* tetragonal Y₂Pt₉Ga [P4/mmm, no. 123]: DFT-r2SCAN bulk modulus K 200 GPa
* orthorhombic Ba₂ZnS₃ [Pnma, no. 62]: r2SCAN+rVV10 bulk modulus K 50 GPa